## Sr2CoRhO5 (Cmc21)
r2SCAN+U results
mean Bader basin volume (Sr): 15.4 Å³
mean Bader basin volume (Co): 9.1 Å³
mean Bader basin volume (Rh): 12.6 Å³
mean Bader basin volume (O): 12.6 Å³

## monoclinic Hf4NiPt3 (No. 6)
r²SCAN results
mean Bader basin volume (Hf): 13.5 Å³
mean Bader basin volume (Ni): 17.7 Å³
mean Bader basin volume (Pt): 24.2 Å³

## monoclinic K2Mo2O7 (potassium dimolybdate) (No. 12)
r²SCAN results
mean Bader basin volume (K): 20.3 Å³
mean Bader basin volume (Mo): 11.7 Å³
mean Bader basin volume (O): 20.5 Å³

## monoclinic TaVIr2Si2 (No. 6)
r²SCAN results
mean Bader basin volume (Ta): 13.5 Å³
mean Bader basin volume (V): 10.1 Å³
mean Bader basin volume (Ir): 23.2 Å³
mean Bader basin volume (Si): 14.2 Å³

## monoclinic RbPu2SbS8 (No. 8)
r2SCAN+rVV10 results
mean Bader basin volume (Rb): 25.1 Å³
mean Bader basin volume (Pu): 18.2 Å³
mean Bader basin volume (Sb): 25.4 Å³
mean Bader basin volume (S): 27.0 Å³

## hexagonal Pr3UO6Cl3 (No. 176)
r²SCAN results
mean Bader basin volume (Pr): 17.1 Å³
mean Bader basin volume (U): 14.0 Å³
mean Bader basin volume (O): 12.4 Å³
mean Bader basin volume (Cl): 25.9 Å³

## monoclinic HfZr2Ni2Pd2As4 (No. 6)
r²SCAN results
mean Bader basin volume (Hf): 13.8 Å³
mean Bader basin volume (Zr): 13.8 Å³
mean Bader basin volume (Ni): 13.3 Å³
mean Bader basin volume (Pd): 18.0 Å³
mean Bader basin volume (As): 20.9 Å³

## tetragonal Sc2MoAg (No. 123)
r²SCAN results
mean Bader basin volume (Sc): 11.7 Å³
mean Bader basin volume (Mo): 26.6 Å³
mean Bader basin volume (Ag): 26.3 Å³